Simulation summary

[PET-OMAD-S (machine-learned potential)] HfAl3 in C2/m, neutral Hf vacancy, 32-atom cell, Hf-rich: defect formation enthalpy ΔH_f = 2.1 eV
[SevenNet-0+D3(BJ) (machine-learned potential)] CaCdSi2O6 in C2/c, #15, neutral O monovacancy (V_O) (site 1 of 3), 40-atom cell, from the pure elements: defect formation enthalpy ΔH_f = 6.3 eV
[vdW-DF-C09] AlBAsSb in R3m, #160, neutral interstitial H atom (H_i), 28-atom cell, from the pure elements (remark: doubtful: it includes the strain energy of another functional's geometry): defect formation enthalpy ΔH_f = 0.9 eV
[PBEsol] w-BN in P6_3mc, #186, neutral N monovacancy (V_N), 36-atom cell, B-rich: defect formation enthalpy ΔH_f = 5.3 eV
[PET-OMAD-S (machine-learned potential)] Pt2SSe2Te in P3m1, #156, neutral antisite S on the Se sublattice (S_Se) (site 2 of 2), 24-atom cell, from the pure elements (remark: doubtful: it includes the strain energy of another functional's geometry): defect formation enthalpy ΔH_f = 0.1 eV
[SevenNet-l3i5 (machine-learned potential)] C15 ZrMn2 in Fd-3m, #227, neutral antisite Mn on the Zr sublattice (Mn_Zr), 24-atom cell, Zr-rich: defect formation enthalpy ΔH_f = 2.0 eV
[PET-OMat-S (machine-learned potential)] WNbSe3Te in P3m1, #156, neutral antisite Te on the Nb sublattice (Te_Nb), 24-atom cell, from the pure elements (remark: doubtful: it includes the strain energy of another functional's geometry): defect formation enthalpy ΔH_f = 4.4 eV
[r²SCAN] Ti2Pt2GeSi in R3m, neutral Ge-on-Ti antisite (site 1 of 2), 24-atom cell, from the pure elements: defect formation enthalpy ΔH_f = 2.7 eV
[r²SCAN] Te5Se7 in P1, #1, neutral Te monovacancy (V_Te) (site 2 of 5), 36-atom cell, Se-rich (remark: doubtful: it includes the strain energy of another functional's geometry): defect formation enthalpy ΔH_f = 0.6 eV
[PET-MAD-S 1.6+D3(BJ) (machine-learned potential)] GaAlSb2 in Pm, neutral Sb-on-Ga antisite (site 2 of 3), 24-atom cell, from the pure elements: defect formation enthalpy ΔH_f = 1.7 eV
[LDA] In6P3As2Sb in P1, #1, neutral native As interstitial (As_i), 24-atom cell, from the pure elements (remark: doubtful: it includes the strain energy of another functional's geometry): defect formation enthalpy ΔH_f = 2.6 eV
[r²SCAN+rVV10] WMo3Se6Te2 in P3m1, neutral Te vacancy (site 2 of 2), 36-atom cell, from the pure elements (remark: doubtful: it includes the strain energy of another functional's geometry): defect formation enthalpy ΔH_f = 1.9 eV
[LDA] Al4P3As in Amm2, #38, neutral interstitial Cu atom (Cu_i), 32-atom cell, from the pure elements (remark: doubtful: it includes the strain energy of another functional's geometry): defect formation enthalpy ΔH_f = 1.7 eV
[PBEsol] TaWC in P3m1, #156, neutral W monovacancy (V_W), 27-atom cell, from the pure elements: defect formation enthalpy ΔH_f = 3.5 eV
[r²SCAN] calcite-type InBO3 in R-3c, neutral O vacancy, 40-atom cell, from the pure elements: defect formation enthalpy ΔH_f = 5.9 eV
[MACE-MPA-0 (machine-learned potential)] 2H-MoS2, neutral native Mo interstitial (Mo_i), 24-atom cell, S-rich (remark: doubtful: it includes the strain energy of another functional's geometry): defect formation enthalpy ΔH_f = 3.4 eV